Simulation summary

tetragonal GeNi5Se2 in I4/mmm, no. 139 / HSE06 hybrid DFT / computed band gap: 0.00 eV
orthorhombic GaIrPtZn in Pmmm, no. 47 / r2SCAN meta-GGA / field gradient Vzz (Zn): -2.79 ×10²¹ V/m² / field gradient's asymmetry (Zn): 0.87 / quadrupole coupling size (Zn): 8.23 MHz / highest NQR line (Zn): 2.22 MHz / field gradient Vzz (Ga): 3.58 ×10²¹ V/m² / field gradient's asymmetry (Ga): 0.23
cubic SrO (100) on trigonal Te (10-10) / r²SCAN+rVV10 / work of separation: 0.443 J/m² / shortest distance across: 2.24 Å / interface dipole: -1.59 eV
Zr2Cr3Mn in C2/m, (20-1) surface, ending in half a plane of Cr over Zr / r2SCAN meta-GGA / tensile surface stress averaged over directions: 0.1 N/m
YCoF6 in C2 / r²SCAN+U / Neel temperature: 3.5 K / mean field temperature: 4.8 K / Curie Weiss temperature: -5.5 K / magnon bandwidth: 0.71 meV / fastest magnon speed: 0.58 km/s / slowest magnon speed: 0.08 km/s
trigonal AlI3La2 in P-3m1, no. 164, wavelength: 555, thickness: 200 / DFT (PBEsol) / least plasma energy over polarisations: 0.10 eV / ratio of the second-greatest to the greatest of the three principal plasma energies: 1 / reflectance at 555 nm: 15 % / plasmonic quality −ε1/ε2 at 555 nm: 0.00 / lightness L*: 48 / redness a*: 9
Ba2PbNpO6 in C2/m / r2SCAN meta-GGA / net moment: 0.00 μB per atom
tetragonal Ba4GeP4 in P4_2/nmc, no. 137 / r²SCAN+rVV10 / mean Bader basin volume (Ba): 29.2 Å³ / mean Bader basin volume (Ge): 15.4 Å³ / mean Bader basin volume (P): 37.2 Å³
tetragonal Al4Ga2LaRh in P4/mmm, no. 123 / r2SCAN meta-GGA / width of hyperbolic range: 0.00 eV / mean interband ε2 from 800 to 2500 nm: 36
amorphous Zr0.1818Al0.1818O0.6364, P-for-Al substitution (P_Al) / HSE06 hybrid DFT (remark: this method failed its lab check; a learned potential made the glass; the carrier often lies away from the defect) / standard deviation over sites of the transition level above valence band (+2/+1): 0.26 eV / standard deviation over sites of the transition level above valence band (+1/0): 0.56 eV
rhombohedral Au2Ba3Pd7 in R-3m, no. 166 / r2SCAN meta-GGA / reflectance (450 nm): 50 % / reflectance (550 nm): 51 % / reflectance (633 nm): 55 % / reflectance (650 nm): 55 %
Li2BeF4 in R-3 / r2SCAN meta-GGA / electron mass (in the ab plane): 0.77 m_e / electron mass (along c): 0.76 m_e
MgIn2Se2S2 in R-3m / r²SCAN+rVV10 / bulk modulus: 35 GPa
C16H17NO2S in P21 / r²SCAN+rVV10 shifted to the HSE06 gap / onset of direct absorption at 1 per μm: 4.86 eV / computed onset above band gap: 0.05 eV / onset of direct absorption at 10 per μm: 5.33 eV / direct absorption at 589 nm: 0.00 per μm / efficiency of an ideal solar cell 0.5 μm thick by direct absorption: 0.0 %
rhombohedral Ag5Zn in R32, no. 155 / r2SCAN meta-GGA / shear modulus: 26.1 GPa / Young's modulus: 72.2 GPa / Poisson ratio: 0.38 / density: 9.99 g/cm³ / hydrostatic bulk modulus: 104 GPa / universal anisotropy index: 0.58
orthorhombic N3PZn2 in Cmc2_1, no. 36, [100] axis strained by +2.4%, remaining dimensions unchanged / r2SCAN meta-GGA / computed smallest direct gap: 3.808 eV